DFT results

Task: estimate the PBE result for LaPdGa6 (space group P4/mmm).
Answer: unit cell volume (8 atoms) 157.1 Å³

Q: What does r2SCAN give for tetragonal Ca2Ge7O16 (space group P-4b2)?
A: The unit cell volume (Z = 2) is 601.5 Å³.

Task: estimate the r2SCAN+rVV10 result for KErSe2 (space group R-3m).
Answer: unit cell volume (hexagonal axes) 334.4 Å³ and number of atoms in the cell 12

Q: What does PBEsol give for hexagonal As2BaTa (space group P63/mmc)?
A: The unit cell volume is 189.3 Å³ and the number of formula units Z is 2.

Q: What does r2SCAN give for trigonal C6In4Ti9 (space group P-3m1)?
A: The unit cell volume is 265.6 Å³ and the number of formula units Z is 1.

Task: estimate the r2SCAN result for tetragonal GaHg2Mg5 (space group I4/mcm).
Answer: unit cell volume (32 atoms) 657.9 Å³

Task: estimate the r2SCAN result for tetragonal Mo3TaV2 (space group P4/mmm).
Answer: unit cell volume (6 atoms) 90.66 Å³ and volume per atom 15.11 Å³

Task: estimate the vdW-DF-cx result for rhombohedral BTe (space group R-3m).
Answer: unit cell volume (hexagonal axes) 244.2 Å³ and number of formula units Z 6

Task: estimate the LDA result for hexagonal Al3C4Zr2 (space group P63/mmc).
Answer: unit cell volume 206.6 Å³ and number of atoms in the cell 18

Task: estimate the SCAN result for trigonal AgRhS2 (space group P3m1).
Answer: unit cell volume 71.91 Å³ and number of formula units Z 1

Task: estimate the PBEsol result for orthorhombic ordered Al0.25In0.75O (space group Amm2).
Answer: unit cell volume (16 atoms) 267.6 Å³ and volume per atom 16.73 Å³

Q: What does r2SCAN give for rhombohedral InN5Sc4 (space group R-3m)?
A: The unit cell volume (hexagonal axes) is 1394 Å³ and the number of formula units Z is 12.

Task: estimate the r2SCAN result for FeCoP2 (space group P21/m).
Answer: unit cell volume (Z = 2) 89.44 Å³ and volume per atom 11.18 Å³

Task: estimate the r2SCAN result for orthorhombic CoMnP2 (space group Pmn21).
Answer: unit cell volume 93.28 Å³ and number of atoms in the cell 8

Q: What does SevenNet-0 (machine-learned potential) give for tetragonal CuLuP2 (space group P4/nmm)?
A: The unit cell volume (8 atoms) is 129.0 Å³ and the volume per atom is 16.13 Å³.

Q: What does vdW-DF3-opt2 give for trigonal Br6SbTlZn (space group P312)?
A: The unit cell volume (9 atoms) is 299.8 Å³.

Q: What does MACE-MPA-0 (machine-learned potential) give for GaAl3O6 (space group R32)?
A: The unit cell volume (hexagonal axes) is 543.0 Å³, the number of formula units Z is 6 and the volume per atom is 9.050 Å³.

Task: estimate the r2SCAN result for hexagonal CdPb3Zr5 (space group P63/mcm).
Answer: unit cell volume (18 atoms) 409.0 Å³

Q: What does PBEsol give for TiNbRh6In4 (space group I4/mmm)?
A: The unit cell volume (24 atoms) is 384.4 Å³.

Task: estimate the r2SCAN+rVV10 result for LiAgO2 (space group Cmme).
Answer: unit cell volume 176.5 Å³ and number of formula units Z 4

Task: estimate the vdW-DF3-opt2 result for HfTe5 (space group Cmcm).
Answer: unit cell volume (24 atoms) 792.2 Å³

Q: What does rVV10 give for trigonal MoNb3S5Se3 (space group P3m1)?
A: The unit cell volume (12 atoms) is 249.9 Å³.

Q: What does MEAM (force field) give for MnFe2Co8Ni (space group Cmm2)?
A: The unit cell volume (Z = 2) is 270.7 Å³.

Q: What does SevenNet-0 (machine-learned potential) give for orthorhombic Co7Fe (space group Pmmm)?
A: The unit cell volume (8 atoms) is 87.30 Å³.

Task: estimate the r2SCAN+rVV10 result for orthorhombic AlSbTeZn (space group Pmm2).
Answer: unit cell volume 115.0 Å³ and number of atoms in the cell 4

Task: estimate the LAK result for hexagonal Hf3Si5 (space group P-62m).
Answer: unit cell volume (Z = 1) 131.2 Å³

Task: estimate the r2SCAN result for orthorhombic AlNi (space group Amm2).
Answer: unit cell volume 163.5 Å³ and number of formula units Z 6

Task: estimate the PBEsol result for fcc In.
Answer: unit cell volume 100.7 Å³ and number of atoms in the cell 4

Q: What does r2SCAN give for tetragonal Ca7Co8LaN8 (space group P-4m2)?
A: The unit cell volume (24 atoms) is 361.7 Å³.

Q: What does r2SCANh give for tetragonal CaCuN (space group P42/mmc)?
A: The unit cell volume is 90.84 Å³ and the number of atoms in the cell is 6.

Q: What does HSE06 give for trigonal AuY3Zn2 (space group P-3m1)?
A: The unit cell volume is 138.9 Å³ and the number of formula units Z is 1.

Task: estimate the mBEEF result for cubic NbTi (space group Pm-3m).
Answer: unit cell volume 33.95 Å³ and number of formula units Z 1